cubic CuMg3O4 in Pm-3m was studied in r2SCAN, where its average on-site plus induced spin moment μ_s per Cu equals 0.60 μB.

Within r2SCAN, monoclinic BaAgMgF6 in C2/m is found to have an average on-site plus induced spin moment μ_s per Ag of 1 μB.

hexagonal Sc6RuGe2 in P-62m was studied in r2SCAN, where its average on-site plus induced spin moment μ_s per Ru equals 0.07 μB.

Within r2SCAN, tetragonal ScHfCu in P4/nmm is found to have an average on-site plus induced spin moment μ_s per Sc of 0.81 μB.

Within r2SCAN, orthorhombic FrFe2Te3 in Cmcm is found to have an average on-site plus induced spin moment μ_s per Fe of 3.72 μB.

Within r2SCAN+U, monoclinic Sr4Ti3MoO12 in C2/m is found to have an average on-site plus induced spin moment μ_s per Mo of 2 μB.

monoclinic C5H5Cl2CuNO in P21/c was studied in r2SCAN+rVV10, where its average on-site plus induced spin moment μ_s per Cu equals 1 μB.

Within r2SCAN, cubic manganese metal in Im-3m is found to have an average on-site plus induced spin moment μ_s per Mn of 3.87 μB.

Within r2SCAN+U, PdVF6 in P-1 is found to have an average on-site plus induced spin moment μ_s per Pd of 2 μB and an average on-site plus induced spin moment μ_s per V of 1 μB.

Within r2SCAN+U+rVV10, monoclinic Cd5MnCl12 in C2/m is found to have an average on-site plus induced spin moment μ_s per Mn of 5 μB.

Within r2SCAN, Heusler Ru2CrGe is found to have an average on-site plus induced spin moment μ_s per Cr of 2.08 μB.

Within r2SCAN, tetragonal La2CoZnN in P4/mmm is found to have an average on-site plus induced spin moment μ_s per Co of 1.6 μB.

Sr2LaRuO6 in C2/m was studied in r2SCAN, where its average on-site plus induced spin moment μ_s per Ru equals 2.93 μB.

Within r2SCAN, La4FeSn in Immm is found to have an average on-site plus induced spin moment μ_s per Fe of 1.53 μB.

NASICON-type Na4Fe2(PO4)3 was studied in r2SCAN+U, where its average on-site plus induced spin moment μ_s per Fe equals 4.5 μB.

Within r2SCAN+U, monoclinic LiVCl3 in C2/m is found to have an average on-site plus induced spin moment μ_s per V of 3 μB.

orthorhombic CoNiSi in Pnma was studied in r2SCAN, where its average on-site plus induced spin moment μ_s per Co equals 0.64 μB.

Within r2SCAN+U, orthorhombic Gd2FeSbO7 in Imma is found to have an average on-site plus induced spin moment μ_s per Fe of 5 μB.

FrCoO2 in Cmcm was studied in r2SCAN, where its average on-site plus induced spin moment μ_s per Co equals 1.85 μB.

Fe2RhSe4 in C2/m was studied in r2SCAN (remark: With all its spins parallel, the crystal lies 35 meV per spin above this order in r2SCAN+rVV10, which is far more than in the model. So its spins don't follow the model, and none of these values can be relied on), where its average on-site plus induced spin moment μ_s per Fe equals 3.13 μB.

Within r2SCAN+rVV10, monoclinic CuSO3 in C2/m is found to have an average on-site plus induced spin moment μ_s per Cu of 1 μB.

monoclinic EuAsO2Cl in P21/m was studied in r2SCAN+U, where its average on-site plus induced spin moment μ_s per Eu equals 6.99 μB.

Within r2SCAN+U, monoclinic Zn2CrSbO6 in P21/m is found to have an average on-site plus induced spin moment μ_s per Cr of 3 μB.

Ba2ScSnO6 in Fm-3m was studied in r2SCAN, where its average on-site plus induced spin moment μ_s per O equals 0.17 μB.

CoRhTe4 in P21/c was studied in r2SCAN, where its average on-site plus induced spin moment μ_s per Co equals 1.85 μB.

triclinic LiCrV(PO4)2F2 in P1 was studied in r2SCAN+U, where its average on-site plus induced spin moment μ_s per Cr equals 3 μB and its average on-site plus induced spin moment μ_s per V equals 1 μB.

Within r2SCAN+U, orthorhombic CuMgPdO4 in Imma is found to have an average on-site plus induced spin moment μ_s per Cu of 1 μB.

Within r2SCAN+U, monoclinic Zn2VWO6 in P21/c is found to have an average on-site plus induced spin moment μ_s per V of 2 μB and an average on-site plus induced spin moment μ_s per W of 1 μB.

Within r2SCAN+U, SrFeF5 in C2/c is found to have an average on-site plus induced spin moment μ_s per Fe of 5 μB.

Within r2SCAN+U, WP2O7 in P21 is found to have an average on-site plus induced spin moment μ_s per W of 2 μB.

Within r2SCAN+rVV10, CrGeS3 in R-3 is found to have an average on-site plus induced spin moment μ_s per Cr of 3 μB.

Within r2SCAN+U, rhombohedral K2EuBe2F8 in R-3m is found to have an average on-site plus induced spin moment μ_s per Eu of 7 μB.